Simulation summary

compound, symmetry, functional, remark, net moment [μB/formula unit]
B2 RhY, Pm3̄m, DFT-r2SCAN, -, 0.00
CuBa₂P₂O₈, C2/m, vdW-DF-cx, not the ground state, 0.00
V₂BaO₄, Pca2₁, PBE+U, -, 0.00
RuCo₃B₅, Cmcm, DFT-r2SCAN, the magnetic order is undecided, 0.00
Zn₂MgN₂, Pmna, DFT-r2SCAN, -, 0.00
Fe₄Cr, I4/mmm, DFT-r2SCAN, doubtful; another spin order may be lower, 8.24
Ta2CAs, P63/mmc, DFT-r2SCAN, -, 0.00
In₃La₂N₅, P2₁, DFT-r2SCAN, -, 0.00
vanadyl molybdate (VMoO₅), Pnma, DFT-r2SCAN, -, 0.00
ScNbCo2Bi2, I-42d, r2SCAN+rVV10, -, 0.00
AlGdSrO₄, Cmcm, DFT-r2SCAN, -, 0.00
ThK₂Cl₆, P3̄, r2SCAN+rVV10, -, 0.00